First-principles data

compound; symmetry; case; method; remark; result
UBiTe; P4/nmm; -; HSE06; -; "DOS near E_F (about ±0.2 eV) 0.264 states/eV per atom; spin polarisation of the electronic states near the Fermi level 49.21 %; maximum atom-resolved spin moment 2.696 μB"
BaWF6; Fm-3m; ε_[001] = -2%, uniaxial; PBEsol; doubtful: the average over energy may be far from the value at the Fermi level itself, and can even change the other way; DOS near E_F (about ±0.2 eV) 1.907 states/eV per atom